Computed values

BiIrS (space group P213) was studied in r2SCAN+D4, where its conventional cell volume (12 atoms) equals 234.1 Å³ and its volume per atom equals 19.51 Å³.